Simulation summary

* Br1 S2 Sb1 Sn1 (space group P2$_{1}$/m, no. 11): r2SCAN+rVV10 unit cell volume (Z = 2) 301.7 Å³
* C1 N1 Ti1 V1 (space group P4/mmm, no. 123): r2SCAN cell volume V 37.24 Å³, number of atoms in the cell 4
* Fe1 O6 Ru1 Ti2 (space group R3, no. 146): PET-OMat-S (machine-learned potential) (remark: doubtful: it relaxed to a cell whose proportions differ from the given one's by over 8%) conventional cell volume (hexagonal axes) 318.2 Å³, number of formula units Z 3
* In3 Se4 V1 (space group I-43m, no. 217): HSE06 cell volume (Z = 2) 459.1 Å³
* B2 Ga2 N3 Sb1 (space group Pmm2, no. 25): rev-vdW-DF2 unit-cell volume (8 atoms) 120.2 Å³, volume per atom 15.03 Å³
* potassium chloropalladite (space group P4/mmm, no. 123): r2SCAN volume of the unit cell 204.5 Å³, number of atoms in the cell 7
* V6W5Al (space group Cmmm): r2SCAN unit cell volume 345.8 Å³, number of formula units Z 2
* B2 NiTi (space group Pm-3m, no. 221): TPSS volume of the unit cell 26.43 Å³, number of atoms in the cell 2, volume per atom 13.21 Å³
* 2H-stannic sulfide: PBE+D3(BJ) conventional cell volume (3 atoms) 67.39 Å³
* Al4 Cu1 Zn1 (space group I4$_{1}$/amd, no. 141): r2SCAN volume of the unit cell (Z = 4) 393.8 Å³, volume per atom 16.41 Å³
* B4 Hf1 Ta3 (space group Pmm2, no. 25): r2SCAN conventional cell volume 92.72 Å³, number of formula units Z 1, volume per atom 11.59 Å³
* Al1 Bi1 O6 Sr2 (space group I4/m, no. 87): HSE06 cell volume V (Z = 2) 249.0 Å³
* Cl2 Li5 N1 (space group R-3m, no. 166): rSCAN unit cell volume (hexagonal axes, 24 atoms) 323.1 Å³
* ZrN (space group P63/mmc): PBEsol conventional cell volume (4 atoms) 47.20 Å³
* sodium trichloromercurate (space group Pnma, no. 62): r2SCAN+rVV10 volume of the conventional unit cell 503.8 Å³, number of formula units Z 4, volume per atom 25.19 Å³
* tungsten monophosphide (space group I4$_{1}$md, no. 109): SevenNet-l3i5 (machine-learned potential) cell volume V (Z = 4) 115.1 Å³
* Cu8 Ge1 (space group I4/mmm, no. 139): PBEsol conventional cell volume 210.6 Å³, number of formula units Z 2
* Bi2 Ca1 Rh1 (space group Cmcm, no. 63): r2SCAN+rVV10 unit cell volume 429.8 Å³, number of atoms in the cell 16
* scandium sesquioxide (space group R3m, no. 160): PBEsol cell volume V (hexagonal axes) 180.9 Å³, number of formula units Z 3
* zinc-blende CdSe (space group F-43m): r2SCAN+rVV10 unit-cell volume (Z = 4) 227.1 Å³
* Ag1 Cu1 Na2 Te2 (space group P-6m2, no. 187): r2SCAN cell volume 151.3 Å³, number of formula units Z 1
* Li4 Nb1 O4 (space group I4/m, no. 87): PBE unit cell volume (18 atoms) 199.2 Å³
* As2 Cs1 Na5 (space group Immm, no. 71): MACE-MPA-0 (machine-learned potential) unit-cell volume 538.6 Å³, number of formula units Z 2
* O6 Pb1 Sr1 Ta2 (space group P4/mmm, no. 123): PET-OMAD-S (machine-learned potential) unit cell volume 130.7 Å³, number of atoms in the cell 10